DFT results

With r2SCAN, we obtain for MgK4H6 [P4/mnc] a volume per atom of 19.4 Å³/atom. Calculations on Sn2Pt2Sr3 [Pbcm] with r2SCAN yield a resistivity × MFP, worst axis of 120 ×10⁻¹⁶ Ω m². With r2SCAN, we obtain for SnSmLi [P63mc] a mean interband ε″ (800–2500 nm) of 17. Calculations on lead chlorobromide [Cmmm] (at the lattice parameters of CaBrCl) with HSE06@PBE yield a theoretical Eg (direct) of 3.076 eV.